compound & symmetry & case & functional & remark & result \\
\hline
ZrNbNi$_6$ intermetallic & P$\bar{6}$m2 & - & DFT (r2SCAN) & - & N(E$_F$) 0.54 per eV per atom \\
TlBiHgCl6 & P-31c & - & r²SCAN+rVV10 & - & Hg 5d electron count per atom (filled states) 10; mercury 5d band centre (filled states only, valence band top at zero) -5.56 eV; Cl 3p electron count per atom (filled states) 5.5; chlorine 3p band centre (filled states only, valence band top at zero) -2.05 eV \\
sodium zirconium sulfide Na$_2$ZrS$_3$ & C2/m & - & DFT (r2SCAN) & - & m*$_{DOS}$ (electrons) 0.90 m0; effective density of states at the conduction band edge at room temperature 2.1e+19 per cm³; energy separation to the next conduction band 0.22 eV; hole effective mass 1.0 m0; m$_{dh}$* 1.6 m0; effective density of states in the valence band at room temperature 5e+19 per cm³ \\
KSi2P3 & C2/c & - & BEEF-vdW & - & formation energy per atom -0.39 eV atom⁻¹ \\
CrB(010)/CdZnTe$_2$(100) [zincblende (110)] stack & - & - & r²SCAN+rVV10 with HSE06 band edges & this method failed a lab check: a barrier's change between two metals on one substrate & E$_c$ − E$_F$ at the interface 0.49 eV; E$_F$ − E$_v$ at the interface 1.04 eV \\
ScHfPt$_6$ intermetallic & R$\bar{3}$m & - & DFT (r2SCAN) & - & compression modulus 232 GPa \\
Mg$_2$Pd$_2$Au$_3$ intermetallic & C2/m & - & DFT (r2SCAN) & - & intraband plasma frequency 6.15 eV; r.m.s. Fermi speed 8.87 ×10⁵ m/s; ρ$_0$ × λ 11.9 ×10⁻¹⁶ Ω m²; minimum plasma energy ħω_p 5.64 eV; maximum plasma energy ħω_p 6.85 eV; resistivity × MFP along the best axis 9.84 ×10⁻¹⁶ Ω m² \\
Ba6Rh2Cu & C2/m & - & r²SCAN+rVV10 & - & number of electrons outside the atoms per formula unit 0.02 \\
sodium technetium oxide Na$_3$TcO$_4$ & P2/c & - & r²SCAN shifted to the HSE06 gap & - & refractive index n (λ → ∞) 2.21; clamped-ion dielectric permittivity ε(∞) 4.88; refractive index at 589 nm 2.03; long-wavelength refractive-index anisotropy 0.329; 589 nm birefringence 0.585; optical absorption edge at 1 μm⁻¹ (direct transitions only) 1.62 eV \\
Ca3SeO6 & R-3 & at 300 K & DFT (r2SCAN) & - & phonon thermal conductivity (κ$_{ph}$) 8.9 W m-1 K-1; lattice thermal conductivity without isotope scattering 9.0 W m-1 K-1; κ$_{ph}$ with boundary scattering for 100 nm grains 5.4 W m-1 K-1; lattice thermal diffusivity 3.7 mm²/s; isochoric volumetric heat capacity 2.40 MJ/(m³ K); heat-capacity-weighted anharmonic phonon linewidth as a percentage of frequency 1.5 \\
PbTa$_2$O$_6$ (lead metatantalate) & C2/m & - & PBE0+SOC & - & calculated electronic band gap 4.70 eV \\
palladium platinum arsenide Pd$_3$PtAs$_2$ & Cmc2$_1$ & - & DFT (r2SCAN) & - & real part of the dielectric constant at a wavelength of 633 nm -2.9; optical dielectric constant (imaginary part, 633 nm) 21 \\
magnesium zinc selenide MgZn$_2$Se$_3$ & Cm & - & DFT (r2SCAN) & - & direction-averaged optical dielectric constant 5.570; n$_{avg}$ (long-wavelength limit, mean over directions) 2.360 \\
ordered Sn$_{0.875}$Ge$_{0.125}$O$_2$ & Immm & Al-on-Ge substitution (AlGe) & r²SCAN, against HSE06's band edges & - & acceptor transition level relative to the valence band maximum 0.91 eV; min(E$_T$ − E$_V$, E$_C$ − E$_T$) for the deepest defect level 0.91 eV \\
Sr$_3$Ir$_2$In$_3$ intermetallic & Cmcm & - & DFT (r2SCAN) & - & Ir 5d electron count per atom (filled states) 8.4; E$_F$-referenced center of mass of the occupied Ir 5d partial DOS -1.95 eV; In 5s electron count per atom (filled states) 1.4; E$_F$-referenced center of mass of the occupied In 5s partial DOS -5.57 eV; In 5p electron count per atom (filled states) 2.4; E$_F$-referenced center of mass of the occupied In 5p partial DOS -2.20 eV \\
VCs$_2$Br$_4$Cl$_2$ & Fmmm & - & r²SCAN+U+rVV10 & - & electron effective mass along a 2.0 m0; electron effective mass along [010] 2.4 m0; m$_e$* along c 5.3 m0 \\
CaAu$_3$Ga intermetallic & Pa$\bar{3}$ & - & DFT (r2SCAN) & - & density of states at the Fermi energy including spin-orbit interaction 0.32 per eV per atom \\
Sn$_2$P$_2$S$_6$ (tin hypothiodiphosphate) & R$\bar{3}$ & - & hybrid DFT (HSE06) & - & calculated electronic band gap 2.09 eV \\
Y6B & R-3m & - & DFT (r2SCAN) & - & formation energy per atom 0.02 eV atom⁻¹ \\
yttrium molybdenum nitride YMoN$_3$ & Ama2 & - & r²SCAN + SOC & The undoped crystal's own electrons and holes change the coefficient by 10 μV/K or more up to 10¹⁸ per cm³ at 900 K, and the second set's often at heavier doping and lower temperature too. Those values hang on the gap, and on giving electrons and holes the same relaxation time. r2SCAN usually makes a gap too narrow. HSE06 gives these bands a gap of 1.98 eV & Seebeck coefficient along a at zero doping and T = 600 K 224 μV/K; Seebeck coefficient along a at zero doping and T = 900 K 144 μV/K; b-axis Seebeck coefficient α$_b$ (undoped, T = 600 K) 1085 μV/K; b-axis Seebeck coefficient α$_b$ (undoped, T = 900 K) 681 μV/K; c-axis Seebeck coefficient α$_c$ (undoped, T = 600 K) -1106 μV/K; c-axis Seebeck coefficient α$_c$ (undoped, T = 900 K) -778 μV/K \\
ordered Hf$_{0.25}$Zr$_{0.75}$IrSb & P$\bar{4}$2m & - & vdW-DF3-opt2 & - & formation energy per atom -0.64 eV atom⁻¹ \\
V3FeGa2 & Cmmm & - & DFT (r2SCAN) & - & orbital-resolved DOS at E$_F$ for V 3d (eV⁻¹ per V atom) 0.47; orbital-resolved DOS at E$_F$ for Fe 3d (eV⁻¹ per Fe atom) 0.79; orbital-resolved DOS at E$_F$ for Ga 4s (eV⁻¹ per Ga atom) 0.009; orbital-resolved DOS at E$_F$ for Ga 4p (eV⁻¹ per Ga atom) 0.089 \\
CuGe$_{13}$Si$_{17}$P & Pm & - & hybrid DFT (HSE06) & - & calculated electronic band gap 0.00 eV \\
mercury manganese fluoride HgMnF$_6$ & R$\bar{3}$ & - & r²SCAN+U & - & electron effective mass m* 2.00 m0 \\
Ge$_3$Te$_2$Se & P3m1 & - & DFT (r2SCAN) & signs depend on the cell's orientation & frequency-doubling coefficient d$_{31}$ -1563 pm/V; frequency-doubling coefficient d$_{22}$ 1428 pm/V; frequency-doubling coefficient d$_{33}$ -81.8 pm/V \\
MoK$_2$Br$_4$Cl$_2$ & C2/m & - & r²SCAN+U+rVV10 & - & hull distance 15 meV per atom; density ρ 3.59 g/cm^3 \\
copper aluminum phosphide Cu$_3$AlP$_2$ & Pna2$_1$ & - & r²SCAN+rVV10 & - & density ρ 5.14 g/cm^3; signed distance to the hull of all other phases (positive above) 110 meV per atom; cohesive energy of the solid 4.06 eV atom⁻¹; DOS at the Fermi level 0.07 per eV per atom \\
α-AgI$_3$O$_8$ & - & Cl-on-O substitution (ClO), 4c site at fractional coordinates (0.08, 0.25, 0.41), chemical potentials from the compound's predicted decomposition products & r²SCAN with HSE06 band edges & - & charge-state +1 formation energy (E$_F$ at the VB maximum) 0.25 eV; charge-state 0 formation energy (E$_F$ at the VB maximum) 2.31 eV; charge-state -1 formation energy (E$_F$ at the VB maximum) 4.12 eV \\
Al$_2$SiTe & P$\bar{4}$m2 & - & r²SCAN+rVV10 & - & density ρ 3.32 g/cm^3; signed distance to the hull of all other phases (positive above) 49 meV per atom; cohesive energy of the solid 3.87 eV atom⁻¹ \\
Ni$_4$CuIn intermetallic & F$\bar{4}$3m & neutral In vacancy (VIn), 24-atom host supercell & DFT (r2SCAN) & not the ground state; doubtful & average DOS within approximately ±0.4 eV of the Fermi level 0.985 states/eV per atom \\
calcium aluminum tin oxide Ca$_2$Al$_2$Sn$_2$O$_9$ & Pbcn & Li-on-Ca substitution (LiCa), at the allowed chemical potentials that minimize its formation energy & r²SCAN with HSE06 band edges & further charges may be stable & defect formation enthalpy with the Fermi energy at midgap 1.38 eV \\
Y$_3$Pt$_3$Al intermetallic & Cmcm & - & DFT (r2SCAN) & - & mean atoms-in-molecules (AIM) charge on Y 1.73 e; mean atoms-in-molecules (AIM) charge on Pt -2.24 e; mean atoms-in-molecules (AIM) charge on Al 1.51 e \\